{"compound": "Mo3MgS4(0 0 1) surface", "space_group": "P-1, triclinic", "system": "top layer MgS, then S", "method": "r2SCAN", "outward relaxation of surface S atoms relative to the slab center [Å]": -0.04, "outward relaxation of surface Mg atoms relative to the slab center [Å]": -1.71}
{"compound": "Ba3Si2B6O16(0 1 1) surface", "space_group": "P-1, triclinic", "system": "top layer half a plane of Ba, then B", "method": "r2SCAN", "outward relaxation of surface Ba atoms relative to the slab center [Å]": -0.17}
{"compound": "PdNiO3(01-12) surface", "space_group": "R-3, rhombohedral", "system": "top layer 2 O, then Ni", "method": "r²SCAN+U", "outward relaxation of surface O atoms relative to the slab center [Å]": -0.05}
{"compound": "Pt3NiSi4(0 0 1) surface", "space_group": "P21/m, monoclinic", "system": "top layer Si, then Pt, Pt, Si, Si and Ni", "method": "r2SCAN", "outward relaxation of surface Si atoms relative to the slab center [Å]": -0.06}
{"compound": "GaRu2Sc8(0 1 0) surface", "space_group": "Imm2, orthorhombic", "system": "top layer half a plane of Sc2Ga, then Sc", "method": "r2SCAN", "outward relaxation of surface Ga atoms relative to the slab center [Å]": -0.24}
{"compound": "Al2Sr3Ge4(0 0 1) surface", "space_group": "C2/m, monoclinic", "system": "top layer Ge, then Al", "method": "r2SCAN", "outward relaxation of surface Ge atoms relative to the slab center [Å]": 0.02}
{"compound": "Mn2GeS4(0 1 0) surface", "space_group": "Pnma, orthorhombic", "system": "top layer half a plane of Mn, then S", "method": "r2SCAN", "outward relaxation of surface Mn atoms relative to the slab center [Å]": -0.30}
{"compound": "GaCdCuS3(0 1 0) surface", "space_group": "Cm, monoclinic", "system": "top layer GaCdCuS3, then GaCdCuS3", "method": "r2SCAN", "outward relaxation of surface Cu atoms relative to the slab center [Å]": -0.55, "outward relaxation of surface Ga atoms relative to the slab center [Å]": -0.48, "outward relaxation of surface Cd atoms relative to the slab center [Å]": -0.38}
{"compound": "Zn2BaSi2(1 0 3) surface", "space_group": "I4/mmm, tetragonal", "system": "top layer Zn, then Si", "method": "r2SCAN", "outward relaxation of surface Zn atoms relative to the slab center [Å]": -0.31}
{"compound": "MoZrO5(1 0 0) surface", "space_group": "C2/c, monoclinic", "system": "top layer O, then O and ZrMoO", "method": "r2SCAN", "outward relaxation of surface O atoms relative to the slab center [Å]": -0.10}
{"compound": "Ga3CuYb(0 1 0) surface", "space_group": "C2/m, monoclinic", "system": "top layer Ga3CuYb, then Ga3CuYb", "method": "r2SCAN", "outward relaxation of surface Cu atoms relative to the slab center [Å]": -0.01, "outward relaxation of surface Yb atoms relative to the slab center [Å]": -0.12}
{"compound": "CoMgSrF6(10-10) surface", "space_group": "P-31c, trigonal", "system": "top layer half a plane of Sr2F4, then MgCo", "method": "r²SCAN+U", "outward relaxation of surface F atoms relative to the slab center [Å]": -0.06, "outward relaxation of surface Sr atoms relative to the slab center [Å]": -0.51}
{"compound": "Rh2Sc3Y2(0 1 0) surface", "space_group": "C2/m, monoclinic", "system": "top layer Rh2Sc3Y2, then Rh2Sc3Y2", "method": "r2SCAN", "outward relaxation of surface Y atoms relative to the slab center [Å]": 0.10, "outward relaxation of surface Rh atoms relative to the slab center [Å]": -0.39}
{"compound": "Al3Au2Sr(1 1 -3) surface", "space_group": "C2/m, monoclinic", "system": "top layer Au, then Al", "method": "r2SCAN", "outward relaxation of surface Au atoms relative to the slab center [Å]": -0.23}
{"compound": "SnAlRu2(1 0 0) surface", "space_group": "Fm-3m, cubic", "system": "top layer half a plane of Ru, then AlSn", "method": "r2SCAN", "outward relaxation of surface Ru atoms relative to the slab center [Å]": -0.23}
{"compound": "GaTi3C2 MAX phase(10-10) surface", "system": "top layer half a plane of TiGa, then TiC", "method": "r2SCAN", "outward relaxation of surface Ti atoms relative to the slab center [Å]": -0.23, "outward relaxation of surface Ga atoms relative to the slab center [Å]": -0.28}